crystal & space group & functional & net magnetic moment μ [μ_B/atom] \\
\hline
Tl2VTe3O12 & R-3m & r²SCAN & 0.00 \\
V4CoAuC2 & P-6m2 & r²SCAN & 0.00 \\